Computed values

Within EV93, GdZnPO [R$\bar{3}$m] (remark: other calculations of this phase find no net moment) is found to have a magnetic moment per formula unit of 7.0 μB.